Formula & Space group & Case & Functional & Remark & Result \\
\hline
SnGe$_3$C$_6$ & #119 & - & MS1 & - & formation energy 0.92 eV per atom \\
monoclinic ZrO$_2$ & - & Ca substituting for Zr paired with Ga substituting for Zr & PBE0 & a level of Ca_Zr–Ga_Zr may be missing & binding energy (positive if they attract) (Ca_Zr(-2) + Ga_Zr(-1) → Ca_Zr–Ga_Zr(-3)) -0.06 eV \\
Bi$_3$ScO$_6$ & #206 & - & r2SCAN & - & net magnetic moment 0.00 μB per atom \\
MnCoGe & #156 & at a temperature of 300 K & r2SCAN & metallic, and in good metals electrons carry most of the heat; the lattice part leaves out scattering by electrons, so may be too high & electronic thermal conductivity by Wiedemann Franz at 300 K (PBEsol) 15 W/(m K); lattice thermal conductivity 3.6 W/(m K); isotopically pure lattice thermal conductivity 3.6 W/(m K); lattice thermal conductivity in 100 nm grains 2.9 W/(m K); lattice thermal diffusivity 1.2 mm²/s; isochoric heat capacity 3.01 MJ/(m³ K); heat capacity weighted anharmonic linewidth percent of frequency 3.2 \\
LaSbO4 & P21/c & electrons & r2SCAN + spin-orbit coupling & - & Seebeck coefficient at 300 K (doping 1e+18 per cm³) -415 μV/K; Seebeck coefficient at 300 K (doping 1e+19 per cm³) -224 μV/K; Seebeck coefficient at 300 K (doping 1e+20 per cm³) -77 μV/K \\
Sc$_6$Os$_3$RuAu$_2$ & #107 & - & PBEsol & - & longitudinal speed of sound in a polycrystal 4.742 km/s; transverse speed of sound in a polycrystal 2.527 km/s; elastic Debye temperature 327.9 K \\
MnFe$_2$Pd$_3$ & #123 & - & HSE06 & not the ground state; doubtful: it relaxed to a cell whose proportions differ from the given one's by over 8% & volume 14.9 Å³ per atom \\
AgGa$_7$Al$_3$ & #156 & - & r2SCAN & - & states at the Fermi level 0.33 per eV per atom \\
Mg$_2$GaSbN$_4$ & #31 & at a temperature of 300 K & r2SCAN & - & lattice thermal conductivity (a) 77 W/(m K); lattice thermal conductivity (b) 48 W/(m K); lattice thermal conductivity (c) 63 W/(m K) \\
CoN$_2$F$_2$ & #164 & - & r2SCAN+rVV10 & - & bulk modulus 29 GPa \\
ZrGe$_2$N$_4$ & #164 & - & r2SCAN & - & net magnetic moment 0.00 μB per atom \\
Po & #221 & - & r2SCAN+rVV10 & - & states at the Fermi level per eV per atom of its element (Po 6p) 0.53 \\
Cr$_8$Ir & #139 & -3% [001] uniaxial strain & r2SCAN & doubtful & energy relative to the unstrained cell 15.64 meV/atom \\
PtVO$_4$ & #109 & - & HSE06 & - & calculated band gap 2.08 eV \\
Ni2Rh3Ir2 & P-1 & - & r2SCAN & - & states at Fermi level with spin-orbit coupling 1.25 per eV per atom; cohesive energy with spin-orbit coupling 5.38 eV/atom \\
LiSr$_4$BiTe$_3$ & #129 & - & r2SCAN+rVV10 & - & formation energy -1.68 eV per atom \\